DFT results

Q: What does r2SCAN+rVV10 give for monoclinic As3 Ba2 Pa1 in #12?
A: The formation energy is -1.4 eV atom⁻¹.

Task: estimate the r2SCAN+U result for rhombohedral Co5 Cu1 O8 in #166.
Answer: ΔE to next VB (same spin) 0.00 eV

Task: estimate the HSE06 hybrid DFT result for F incorporated on the S sublattice in orpiment (As2S3) in #14 (on the 4e position, fractional coordinates 0.06, 0.71, 0.12).
Answer: (+1/0) CTL above the VBM 1.38 eV, (+1/0) CTL below the CBM 1.34 eV, (0/-1) CTL above the VBM 2.05 eV and (0/-1) CTL below the CBM 0.67 eV

Q: What does r2SCAN meta-GGA give for tetragonal Al1 Mn1 Ru1 V1 in #99?
A: The formation energy is -0.4 eV atom⁻¹.

Q: What does r2SCAN+rVV10 give for La3ZrAs4 in Cmmm?
A: The volume per atom is 27 Å³/atom.

Q: What does r2SCAN meta-GGA give for La12Ni6Au in Im-3?
A: The net spin moment is 0.0 μB per atom.

Task: estimate the DFT (PBEsol) result for trigonal Cs1 Lu1 O8 S2 in #164.
Answer: volume per atom 18 Å³/atom

Q: What does r2SCAN+U give for orthorhombic LaFeO3 in Pnma?
A: The one-dimensional rms displacement of La atoms at 0 K is 0.034 Å, the one-dimensional rms displacement of Fe atoms at 0 K is 0.037 Å and the one-dimensional rms displacement of O atoms at 0 K is 0.058 Å.